[r2SCAN+rVV10] Hf2Zr2C3Cl2 (space group P-3m1): unit cell volume (Z = 1) = 140.2 Å³
[r2SCAN] YTcSi (space group P4/nmm): unit cell volume (Z = 2) = 115.1 Å³
[r2SCAN+U] beta-ferric molybdate: cell volume = 1126 Å³, number of formula units Z = 4
[LDA] As1 Cu1 In2 Se2 (space group I-4m2): volume of the unit cell = 297.1 Å³, number of formula units Z = 2, volume per atom = 24.76 Å³